formula; space group; functional; surface energy σ [J/m2]
(0 0 1)-oriented Tm3S4 surface; No. 12; r2SCAN+rVV10; 0.77